Q: What does HSE give for ZrSiC2 in P3m1?
A: The theoretical minimum direct energy gap is 1.361 eV.

Q: What does r²SCAN+rVV10 give for Nowotny–Juza LiCdAs?
A: The magnetic moment per atom is 0.00 Bohr magnetons per atom.

In the lab, GaP0.5As0.5 (alloy, F-43m) shows a smallest direct gap of 2.04 eV (polycrystal, 1e+17 carriers per cm³, 300 K, electroreflectance).
Task: estimate the HSE06@PBE result for ordered GaP0.5As0.5 in Pm ((010) plane strained biaxially by +2.4%, remaining dimensions unchanged).
Answer: theoretical minimum direct energy gap 1.565 eV

Experimentally, NbB2 (P6/mmm) has a resistivity of 32 μΩ cm (AlB2 type, 298 K).
Task: estimate the r²SCAN result for AlB2-type niobium diboride in P6/mmm.
Answer: resistivity ρ at 300 K 9.8 μΩ cm

Q: What does r²SCAN+U give for MnB2O4 in I-4?
A: The lowest zone-centre optical mode frequency is 176 cm^-1 and the maximum zone-center phonon frequency without the nonanalytic correction is 984 cm^-1.

Q: What does G0W0 from r²SCAN give for SrSi2S5 in Fd-3m (start: r²SCAN)?
A: The smallest vertical quasi-particle gap at the G₀W₀ level with an r²SCAN reference is 4.59 eV and the difference between the direct and fundamental band gaps (G0W0 from r2SCAN) is 0.06 eV.

Task: estimate the r²SCAN+rVV10, at 0 K, by one route result for BaSnF4 in P4/nmm.
Answer: spontaneous polarization P_s 0.0 μC/cm²

Task: estimate the r²SCAN+D3(BJ) result for a sheet of 2H-NbSe2 in P63/mmc (1 layer).
Answer: cleavage energy 0.46 J m-2